Calculated properties

Crystal, Space group, Functional, Result
HfBaLi2Si2O8, #149, HSE06, unit cell volume 161.7 Å³; number of formula units Z 1
Cu2CdSiSe4, I-4, r²SCAN, unit cell volume (16 atoms) 360.0 Å³; volume per atom 22.50 Å³
FeRu2Co3Ni6, Cm, PBEsol, unit cell volume (Z = 2) 264.4 Å³
Al2Hf6N, #225, PET-OMat-S (machine-learned potential), unit cell volume 671.0 Å³; number of formula units Z 4
GeSn2C2, #160, rVV10, unit cell volume (hexagonal axes) 556.7 Å³; number of formula units Z 6; volume per atom 18.56 Å³
AlRu4Ti5, #123, MACE-MPA-0 (machine-learned potential), unit cell volume 148.6 Å³; number of formula units Z 1
Ga3CuNi4, #65, r²SCAN, unit cell volume 186.4 Å³; number of atoms in the cell 16
Al4N3P, #8, r²SCAN, unit cell volume (Z = 2) 201.5 Å³
B2 ZnY, #221, LDA, unit cell volume (2 atoms) 41.82 Å³
In6YLa, #123, r²SCAN, unit cell volume (Z = 1) 206.5 Å³
RbC2N2Br, #12, WC, unit cell volume (Z = 2) 352.0 Å³
zinc-blende GaAs, F-43m, revTPSS, unit cell volume (Z = 4) 181.8 Å³
Cs2Pd3P2, P-3m1, r2SCAN+rVV10, unit cell volume (7 atoms) 234.1 Å³; volume per atom 33.44 Å³
SnGe, C2/m, revTPSS, unit cell volume 179.8 Å³; number of formula units Z 4
PbCdSe2, P-6m2, LDA, unit cell volume 251.2 Å³; number of atoms in the cell 8
In2Li2GeS6, #9, MS2, unit cell volume 1002 Å³; number of atoms in the cell 44; volume per atom 22.77 Å³